Within DFT-r2SCAN, Al4AgLaGe2 [R-3m, #166] is found to have an interband contribution to ε2 at 0.5 eV of 27, an interband contribution to ε2 at 0.75 eV of 17, an interband contribution to ε2 at 1 eV of 18, an interband contribution to ε2 at 1.25 eV of 16, an interband contribution to ε2 at 1.5 eV of 16 and an interband contribution to ε2 at 2 eV of 23.

Within DFT-r2SCAN, Zn4AuCa [Cmcm, #63] is found to have an interband contribution to ε2 at 3 eV of 5.4 and an interband contribution to ε2 at 5 eV of 4.4.

Within DFT-r2SCAN, PtSrSi2 [R-3m, #166] is found to have an interband contribution to ε2 at 3 eV of 5.9 and an interband contribution to ε2 at 5 eV of 8.4.

Within DFT-r2SCAN, CuPt3Sr4 [Pmm2, #25] is found to have an interband contribution to ε2 at 0.5 eV of 13, an interband contribution to ε2 at 0.75 eV of 12, an interband contribution to ε2 at 1 eV of 17, an interband contribution to ε2 at 1.25 eV of 19, an interband contribution to ε2 at 1.5 eV of 15 and an interband contribution to ε2 at 2 eV of 12.

Within DFT-r2SCAN, Ni2TmGe2 [I4/mmm, #139] is found to have an interband contribution to ε2 at 3 eV of 10 and an interband contribution to ε2 at 5 eV of 8.6.

Sn4Ag3MgLa2 [P-4m2, #115] was studied in DFT-r2SCAN, where its interband contribution to ε2 at 0.5 eV equals 32, its interband contribution to ε2 at 0.75 eV equals 21, its interband contribution to ε2 at 1 eV equals 22, its interband contribution to ε2 at 1.25 eV equals 24, its interband contribution to ε2 at 1.5 eV equals 26 and its interband contribution to ε2 at 2 eV equals 20.

SnGa2Ir2RhY3 [Amm2, #38] was studied in DFT-r2SCAN, where its interband contribution to ε2 at 0.5 eV equals 66, its interband contribution to ε2 at 0.75 eV equals 55, its interband contribution to ε2 at 1 eV equals 36, its interband contribution to ε2 at 1.25 eV equals 26, its interband contribution to ε2 at 1.5 eV equals 21 and its interband contribution to ε2 at 2 eV equals 13.

In2MgSc [P4/mmm, #123] was studied in DFT-r2SCAN, where its interband contribution to ε2 at 3 eV equals 12 and its interband contribution to ε2 at 5 eV equals 7.8.

Within DFT-r2SCAN, Al2Cu2PdIrZr2 [P-4m2, #115] is found to have an interband contribution to ε2 at 3 eV of 13 and an interband contribution to ε2 at 5 eV of 14.

Within DFT-r2SCAN, Cu2Ni3Sc [P6/mmm, #191] is found to have an interband contribution to ε2 at 0.5 eV of 78, an interband contribution to ε2 at 0.75 eV of 76, an interband contribution to ε2 at 1 eV of 49, an interband contribution to ε2 at 1.25 eV of 35, an interband contribution to ε2 at 1.5 eV of 28 and an interband contribution to ε2 at 2 eV of 16.

Sn2Rh3Mg2 [R3m, #160] was studied in DFT-r2SCAN, where its interband contribution to ε2 at 0.5 eV equals 48, its interband contribution to ε2 at 0.75 eV equals 28, its interband contribution to ε2 at 1 eV equals 15, its interband contribution to ε2 at 1.25 eV equals 16, its interband contribution to ε2 at 1.5 eV equals 24 and its interband contribution to ε2 at 2 eV equals 15.

Within DFT-r2SCAN, Pt4RhNi5 [P4/mmm, #123] is found to have an interband contribution to ε2 at 0.5 eV of 88, an interband contribution to ε2 at 0.75 eV of 48, an interband contribution to ε2 at 1 eV of 40, an interband contribution to ε2 at 1.25 eV of 36, an interband contribution to ε2 at 1.5 eV of 33 and an interband contribution to ε2 at 2 eV of 23.

NiSc2P [Amm2, #38] was studied in DFT-r2SCAN, where its interband contribution to ε2 at 3 eV equals 10 and its interband contribution to ε2 at 5 eV equals 9.3.

Within DFT-r2SCAN, Y4PS3 [I4/mmm, #139] is found to have an interband contribution to ε2 at 3 eV of 1.9 and an interband contribution to ε2 at 5 eV of 5.3.

ZnNiCoV [P4mm, #99] was studied in DFT-r2SCAN, where its interband contribution to ε2 at 3 eV equals 26 and its interband contribution to ε2 at 5 eV equals 8.3.

Within DFT-r2SCAN, AuCu9Pd2 [P4/mmm, #123] is found to have an interband contribution to ε2 at 0.5 eV of 46, an interband contribution to ε2 at 0.75 eV of 46, an interband contribution to ε2 at 1 eV of 36, an interband contribution to ε2 at 1.25 eV of 24, an interband contribution to ε2 at 1.5 eV of 19 and an interband contribution to ε2 at 2 eV of 13.

LaZr2Ag [P4mm] was studied in DFT-r2SCAN, where its interband contribution to ε2 at 0.5 eV equals 66, its interband contribution to ε2 at 0.75 eV equals 60, its interband contribution to ε2 at 1 eV equals 49, its interband contribution to ε2 at 1.25 eV equals 43, its interband contribution to ε2 at 1.5 eV equals 36 and its interband contribution to ε2 at 2 eV equals 23.

Within DFT-r2SCAN, PdPtCu [I4mm] is found to have an interband contribution to ε2 at 0.5 eV of 93, an interband contribution to ε2 at 0.75 eV of 60, an interband contribution to ε2 at 1 eV of 46, an interband contribution to ε2 at 1.25 eV of 33, an interband contribution to ε2 at 1.5 eV of 24 and an interband contribution to ε2 at 2 eV of 18.

Within DFT-r2SCAN, CuPdCaGe2 [I-4m2, #119] is found to have an interband contribution to ε2 at 0.5 eV of 44, an interband contribution to ε2 at 0.75 eV of 23, an interband contribution to ε2 at 1 eV of 15, an interband contribution to ε2 at 1.25 eV of 12, an interband contribution to ε2 at 1.5 eV of 9.3 and an interband contribution to ε2 at 2 eV of 9.9.

Within DFT-r2SCAN, AlW3V8 [R3m, #160] is found to have an interband contribution to ε2 at 0.5 eV of 70, an interband contribution to ε2 at 0.75 eV of 66, an interband contribution to ε2 at 1 eV of 48, an interband contribution to ε2 at 1.25 eV of 39, an interband contribution to ε2 at 1.5 eV of 36 and an interband contribution to ε2 at 2 eV of 33.

Within r²SCAN+U, Sr4CuFe3O12 [Im-3m] is found to have an interband contribution to ε2 at 0.5 eV of 22, an interband contribution to ε2 at 0.75 eV of 7.8, an interband contribution to ε2 at 1 eV of 5.7, an interband contribution to ε2 at 1.25 eV of 5.9, an interband contribution to ε2 at 1.5 eV of 6.5 and an interband contribution to ε2 at 2 eV of 3.3.

Within DFT-r2SCAN, Ca8Rh3Pt2 [Cmmm] is found to have an interband contribution to ε2 at 3 eV of 6.8 and an interband contribution to ε2 at 5 eV of 4.9.

Au2BaSb2 [P4/nmm, #129] was studied in r²SCAN+rVV10, where its interband contribution to ε2 at 0.5 eV equals 38, its interband contribution to ε2 at 0.75 eV equals 24, its interband contribution to ε2 at 1 eV equals 22, its interband contribution to ε2 at 1.25 eV equals 14, its interband contribution to ε2 at 1.5 eV equals 14 and its interband contribution to ε2 at 2 eV equals 16.

Within DFT-r2SCAN, NiGeSe [P21/c, #14] is found to have an interband contribution to ε2 at 3 eV of 19 and an interband contribution to ε2 at 5 eV of 8.2.

Within DFT-r2SCAN, Zn3IrLa2Ge4 [P-4m2, #115] is found to have an interband contribution to ε2 at 3 eV of 12 and an interband contribution to ε2 at 5 eV of 9.8.

Within DFT-r2SCAN, LaAg2Si2 [P4/nmm] is found to have an interband contribution to ε2 at 3 eV of 13 and an interband contribution to ε2 at 5 eV of 6.5.

Within DFT-r2SCAN, Al3CuRh2Zr2Hf [Amm2, #38] is found to have an interband contribution to ε2 at 0.5 eV of 15, an interband contribution to ε2 at 0.75 eV of 23, an interband contribution to ε2 at 1 eV of 52, an interband contribution to ε2 at 1.25 eV of 43, an interband contribution to ε2 at 1.5 eV of 35 and an interband contribution to ε2 at 2 eV of 25.

Within DFT-r2SCAN, GaNi3La2Ge4 [P-4m2, #115] is found to have an interband contribution to ε2 at 0.5 eV of 42, an interband contribution to ε2 at 0.75 eV of 27, an interband contribution to ε2 at 1 eV of 26, an interband contribution to ε2 at 1.25 eV of 21, an interband contribution to ε2 at 1.5 eV of 17 and an interband contribution to ε2 at 2 eV of 16.

Within DFT-r2SCAN, La2PtCu3 [Pmm2] is found to have an interband contribution to ε2 at 0.5 eV of 57, an interband contribution to ε2 at 0.75 eV of 47, an interband contribution to ε2 at 1 eV of 37, an interband contribution to ε2 at 1.25 eV of 32, an interband contribution to ε2 at 1.5 eV of 19 and an interband contribution to ε2 at 2 eV of 8.6.

Sc3Lu2S6 [C2/m, #12] was studied in DFT-r2SCAN, where its interband contribution to ε2 at 3 eV equals 1.1 and its interband contribution to ε2 at 5 eV equals 6.5.

Within r²SCAN+rVV10, GaHgCs2I3 [Immm, #71] is found to have an interband contribution to ε2 at 3 eV of 1.5 and an interband contribution to ε2 at 5 eV of 3.2.

AlZnPt2Co2Ti2 [P-4m2, #115] was studied in DFT-r2SCAN, where its interband contribution to ε2 at 0.5 eV equals 19, its interband contribution to ε2 at 0.75 eV equals 11, its interband contribution to ε2 at 1 eV equals 17, its interband contribution to ε2 at 1.25 eV equals 20, its interband contribution to ε2 at 1.5 eV equals 18 and its interband contribution to ε2 at 2 eV equals 23.